## Be1 Fe3 Ir4 in #164
DFT (r2SCAN) results
volume of the unit cell: 307.0 Å³
number of atoms in the cell: 24

## Au1 Cu1 Sn2 in #51
RPBE results
volume of the unit cell: 178.8 Å³
number of atoms in the cell: 8

## Hf1 N2 Ti1 in #141
DFT (PBEsol) results
volume of the unit cell: 167.3 Å³
number of formula units Z: 4
volume per atom: 10.46 Å³

## Sr3 Zn4 in #71
PET-OMAD-S (machine-learned potential) results
volume of the unit cell (14 atoms): 387.7 Å³

## Bi1 O3 Ru1 in #161
DFT (PBE) results
volume of the unit cell (hexagonal axes): 369.4 Å³
number of formula units Z: 6
volume per atom: 12.31 Å³

## Co5 Pt1 in #65
DFT (r2SCAN) results
volume of the unit cell (Z = 2): 140.9 Å³
volume per atom: 11.74 Å³

## Cl6 Mg1 Rb2 Sn1 in #4
r2SCAN+rVV10 results
volume of the unit cell (Z = 2): 566.6 Å³

## Sn7S5Se2 in R-3m
PET-OMAD-S (machine-learned potential) results
volume of the unit cell (hexagonal axes): 1023 Å³
number of atoms in the cell: 42

## Ga1 Ir1 S1 in #31
AM05 results
volume of the unit cell: 95.33 Å³
number of atoms in the cell: 6

## Ge3 Si1 Ti2 in #156
optPBE-vdW results
volume of the unit cell: 146.1 Å³
number of atoms in the cell: 6

## KFeAlH6 in P312
DFT (PBEsol) results
volume of the unit cell: 91.99 Å³
number of atoms in the cell: 9

## Ni1 Re1 Ru2 in #25
DFT (r2SCAN) results
volume of the unit cell (Z = 1): 52.64 Å³

## B2 Co1 Mn1 in #31
DFT (PBE) results
volume of the unit cell (Z = 2): 64.34 Å³

## Au1 Ba1 F1 S1 in #129
DFT (PBEsol) results
volume of the unit cell: 159.8 Å³
number of atoms in the cell: 8
volume per atom: 19.97 Å³

## In1 Se6 Tl1 Zn3 in #146
PET-OMat-S+D3(BJ) (machine-learned potential) results
volume of the unit cell (hexagonal axes, Z = 3): 842.0 Å³

## CaI2 in P-3m1
PBEsol+D3(BJ) results
volume of the unit cell: 105.7 Å³
number of atoms in the cell: 3
volume per atom: 35.22 Å³

## Ag2 Fr1 Na1 Po2 in #164
r2SCAN+rVV10 results
volume of the unit cell: 197.0 Å³
number of formula units Z: 1

## Cr1 Li2 O7 P2 in #4
r2SCAN+U results
volume of the unit cell (24 atoms): 295.4 Å³

## ZrSi2CGe2 in Imm2
SevenNet-l3i5 (machine-learned potential) results
volume of the unit cell (Z = 2): 225.9 Å³
volume per atom: 18.82 Å³

## Ge2 O9 Sb2 in #15
DFT (r2SCAN) results
volume of the unit cell (52 atoms): 543.4 Å³

## Mg1 Se6 Sn5 in #12
hybrid DFT (HSE06) results
volume of the unit cell: 634.1 Å³
number of atoms in the cell: 24
volume per atom: 26.42 Å³

## K4 O12 Si3 Sn2 in #167
PBE0 results
volume of the unit cell (hexagonal axes): 1688 Å³
number of formula units Z: 6
volume per atom: 13.40 Å³

## HfSnS4 in Cmmm
DFT (PBE) results
volume of the unit cell (12 atoms): 281.2 Å³

## Ag1 Cs3 Cu3 K1 in #25
HSEsol+SOC results
remark: doubtful: it relaxed to a cell whose proportions differ from the given one's by over 8%
volume of the unit cell (8 atoms): 304.8 Å³
volume per atom: 38.10 Å³

## chalcopyrite lithium gallium telluride
DFT (PBE) results
volume of the unit cell: 492.0 Å³
number of formula units Z: 4

## Dy1 K1 S2 in #166
PET-OMat-S (machine-learned potential) results
volume of the unit cell (hexagonal axes): 314.2 Å³
number of atoms in the cell: 12
volume per atom: 26.18 Å³

## Ag4 Au3 in #12
DFT (r2SCAN) results
volume of the unit cell: 249.1 Å³
number of formula units Z: 2

## Bi1 Cl6 Hg1 Rb1 in #149
DFT (PBEsol) results
volume of the unit cell: 301.2 Å³
number of atoms in the cell: 9
volume per atom: 33.47 Å³

## ramsdellite-type titanium dioxide
hybrid DFT (HSE06) results
volume of the unit cell (12 atoms): 136.2 Å³

## Lu1 S3 Y1 in #63
optPBE-vdW results
volume of the unit cell (20 atoms): 446.3 Å³

## Cl3 Cu1 Fe1 I1 in #1
DFT (PBEsol) results
remark: not the ground state
volume of the unit cell (6 atoms): 168.0 Å³

## Al1 As2 Ga3 P2 in #24
DFT (PBE) results
volume of the unit cell (32 atoms): 710.9 Å³
volume per atom: 22.22 Å³